DFT results

Within r²SCAN+rVV10, SiTeSe (P21/c, #14) is found to have a density of 3.95 g/cm³, an energy above competing phases of 23 meV/atom and a cohesive energy of 3.61 eV/atom. Within r²SCAN+rVV10, Al3B5N5As3 (P3m1, #156) is found to have a density of 3.974 g/cm³, a mean distance to the nearest neighbour of 1.892 Å, a lattice constant a of 2.801 Å and a lattice constant c of 26.43 Å.